Computed values

Task: estimate the r2SCAN with HSE06 band edges result for Ni at the Mo position in tetragonal Al<sub>2</sub>MoO<sub>6</sub> (space group P4<sub>2</sub>/mnm, no. 136) (in the growth that favours it most) (remark: further charges may be stable).
Answer: energy of formation for net charge -1 with the electron chemical potential at the VBM 5.03 eV and energy of formation for net charge -2 with the electron chemical potential at the VBM 6.18 eV